First-principles data

Task: estimate the DFT (r2SCAN) result for ZrNF [P21/c] (temperature: 600, carriers: holes, doping: 19).
Answer: AMSET-calculated p-type mobility at 600 K along the axis with the second-highest mobility 9 cm²/Vs, polar optical phonon (POP) fraction of intrinsic hole scattering at 600 K 94 %, 1/τ_POP (holes, pure crystal, 600 K) 260.0 per ps, AMSET carrier mobility at a p-type doping level of 10¹⁹ cm⁻³ and T = 600 K 5 cm²/Vs, p-type conductivity at p = 10¹⁹ cm⁻³ and 600 K (AMSET) 8 S/cm and maximum p-type power factor along the best axis at 600 K from AMSET 22.2 μW/(cm K²)